DFT results

| crystal | symmetry | functional | result |
|---|---|---|---|
| tetragonal Zr2RuPdBi2 | I-42d | DFT (r2SCAN) | one-dimensional r.m.s. amplitude of vibration of zirconium atoms at 0 K 0.036 Å; one-dimensional r.m.s. amplitude of vibration of ruthenium atoms at 0 K 0.034 Å; one-dimensional r.m.s. amplitude of vibration of palladium atoms at 0 K 0.035 Å; one-dimensional r.m.s. amplitude of vibration of bismuth atoms at 0 K 0.030 Å |
| orthorhombic CaNi2Fe(PO4)3 | Imma | r2SCAN+U | one-dimensional r.m.s. amplitude of vibration of calcium atoms at 0 K 0.057 Å; one-dimensional r.m.s. amplitude of vibration of nickel atoms at 0 K 0.039 Å; one-dimensional r.m.s. amplitude of vibration of iron atoms at 0 K 0.038 Å; one-dimensional r.m.s. amplitude of vibration of phosphorus atoms at 0 K 0.039 Å; one-dimensional r.m.s. amplitude of vibration of oxygen atoms at 0 K 0.055 Å |
| triclinic Ba4Co3NbO12 | P1 | r2SCAN+U | one-dimensional r.m.s. amplitude of vibration of barium atoms at 0 K 0.035 Å; one-dimensional r.m.s. amplitude of vibration of cobalt atoms at 0 K 0.034 Å; one-dimensional r.m.s. amplitude of vibration of niobium atoms at 0 K 0.031 Å; one-dimensional r.m.s. amplitude of vibration of oxygen atoms at 0 K 0.056 Å |
| tetragonal ordered InSb0.5P0.5 | I-42d | r2SCAN+rVV10 | one-dimensional r.m.s. amplitude of vibration of indium atoms at 0 K 0.042 Å; one-dimensional r.m.s. amplitude of vibration of antimony atoms at 0 K 0.040 Å; one-dimensional r.m.s. amplitude of vibration of phosphorus atoms at 0 K 0.050 Å |
| orthorhombic MgNiSnO4 | Imma | r2SCAN+U | one-dimensional r.m.s. amplitude of vibration of magnesium atoms at 0 K 0.049 Å; one-dimensional r.m.s. amplitude of vibration of nickel atoms at 0 K 0.038 Å; one-dimensional r.m.s. amplitude of vibration of tin atoms at 0 K 0.030 Å; one-dimensional r.m.s. amplitude of vibration of oxygen atoms at 0 K 0.052 Å |
| rhombohedral Bi3InTe6 | R3m | r2SCAN+rVV10 | one-dimensional r.m.s. amplitude of vibration of bismuth atoms at 0 K 0.038 Å; one-dimensional r.m.s. amplitude of vibration of indium atoms at 0 K 0.048 Å; one-dimensional r.m.s. amplitude of vibration of tellurium atoms at 0 K 0.042 Å |
| tetragonal NiFeTeO6 | P42nm | r2SCAN+U | one-dimensional r.m.s. amplitude of vibration of nickel atoms at 0 K 0.035 Å; one-dimensional r.m.s. amplitude of vibration of iron atoms at 0 K 0.038 Å; one-dimensional r.m.s. amplitude of vibration of tellurium atoms at 0 K 0.028 Å; one-dimensional r.m.s. amplitude of vibration of oxygen atoms at 0 K 0.054 Å |
| SrGe2P2 | R-3m | r2SCAN+rVV10 | one-dimensional r.m.s. amplitude of vibration of strontium atoms at 0 K 0.042 Å; one-dimensional r.m.s. amplitude of vibration of germanium atoms at 0 K 0.045 Å; one-dimensional r.m.s. amplitude of vibration of phosphorus atoms at 0 K 0.050 Å |
| tetragonal ordered Ba0.25Sr2.75AlO4F | P422 | DFT (r2SCAN) | one-dimensional r.m.s. amplitude of vibration of barium atoms at 0 K 0.036 Å; one-dimensional r.m.s. amplitude of vibration of strontium atoms at 0 K 0.040 Å; one-dimensional r.m.s. amplitude of vibration of aluminum atoms at 0 K 0.043 Å; one-dimensional r.m.s. amplitude of vibration of oxygen atoms at 0 K 0.062 Å; one-dimensional r.m.s. amplitude of vibration of fluorine atoms at 0 K 0.064 Å |
| rhombohedral Zn2AlCr3Se8 | R-3m | DFT (r2SCAN) | one-dimensional r.m.s. amplitude of vibration of zinc atoms at 0 K 0.046 Å; one-dimensional r.m.s. amplitude of vibration of aluminum atoms at 0 K 0.053 Å; one-dimensional r.m.s. amplitude of vibration of chromium atoms at 0 K 0.042 Å; one-dimensional r.m.s. amplitude of vibration of selenium atoms at 0 K 0.040 Å |
| BaGe2 | Pnma | DFT (r2SCAN) | one-dimensional r.m.s. amplitude of vibration of barium atoms at 0 K 0.043 Å; one-dimensional r.m.s. amplitude of vibration of germanium atoms at 0 K 0.049 Å |
| rhombohedral BiFeO3 | - | r2SCAN+U | one-dimensional r.m.s. amplitude of vibration of bismuth atoms at 0 K 0.033 Å; one-dimensional r.m.s. amplitude of vibration of iron atoms at 0 K 0.039 Å; one-dimensional r.m.s. amplitude of vibration of oxygen atoms at 0 K 0.058 Å |
| tetragonal KPdPS4 | P42/mnm | r2SCAN+rVV10 | one-dimensional r.m.s. amplitude of vibration of potassium atoms at 0 K 0.073 Å; one-dimensional r.m.s. amplitude of vibration of palladium atoms at 0 K 0.046 Å; one-dimensional r.m.s. amplitude of vibration of phosphorus atoms at 0 K 0.054 Å; one-dimensional r.m.s. amplitude of vibration of sulfur atoms at 0 K 0.062 Å |
| Pt2Al | Pnma | DFT (r2SCAN) | one-dimensional r.m.s. amplitude of vibration of platinum atoms at 0 K 0.031 Å; one-dimensional r.m.s. amplitude of vibration of aluminum atoms at 0 K 0.050 Å |
| hexagonal Cs3Ga2F9 | P63/mmc | DFT (r2SCAN) | one-dimensional r.m.s. amplitude of vibration of cesium atoms at 0 K 0.048 Å; one-dimensional r.m.s. amplitude of vibration of gallium atoms at 0 K 0.044 Å; one-dimensional r.m.s. amplitude of vibration of fluorine atoms at 0 K 0.069 Å |
| monoclinic GeSi2As3 | C2/m | r2SCAN+rVV10 | one-dimensional r.m.s. amplitude of vibration of germanium atoms at 0 K 0.042 Å; one-dimensional r.m.s. amplitude of vibration of silicon atoms at 0 K 0.050 Å; one-dimensional r.m.s. amplitude of vibration of arsenic atoms at 0 K 0.043 Å |